DFT results

crystal & space group & functional & magnetic moment per atom [μB/atom] \\
\hline
intermetallic Zr₂Ga & I4/mcm & rVV10 & 0.00 \\